DFT results

[r2SCAN's bands fitted to HSE06's (with spin-orbit coupling)] InGa4AlN6 in Pmm2, temperature: 300, bands: hse06, carriers: holes, doping: 19: band gap of the bands used, in HSE06 with spin-orbit coupling = 2.43 eV
[r2SCAN's bands fitted to HSE06's (with spin-orbit coupling)] Be2Ge2AsP3 in C2: band gap of the bands used, in HSE06 with spin-orbit coupling = 1.42 eV
[r2SCAN's bands fitted to HSE06's (with spin-orbit coupling)] LiVO3 in R-3, temperature: 900, bands: hse06, carriers: electrons, doping: 19: band gap of the bands used, in HSE06 with spin-orbit coupling = 4.08 eV
[r2SCAN's bands fitted to HSE06's (with spin-orbit coupling)] Cu2In2SiS6 in C2, temperature: 600, bands: hse06, carriers: holes, doping: 19: band gap of the bands used, in HSE06 with spin-orbit coupling = 2.08 eV
[r2SCAN's bands fitted to HSE06's (with spin-orbit coupling)] Cd2Te3O8 in C2/c, temperature: 900, bands: hse06, carriers: electrons, doping: 19: band gap of the bands used, in HSE06 with spin-orbit coupling = 4.69 eV
[r2SCAN's bands fitted to HSE06's (with spin-orbit coupling)] chalcopyrite CuGaTe2, temperature: 600, bands: hse06, carriers: holes, doping: 19: band gap of the bands used, in HSE06 with spin-orbit coupling = 1.11 eV
[r2SCAN's bands fitted to HSE06's (with spin-orbit coupling)] ordered SnSe0.2S0.8 in Ama2, temperature: 600, bands: hse06, carriers: holes, doping: 19: band gap of the bands used, in HSE06 with spin-orbit coupling = 0.87 eV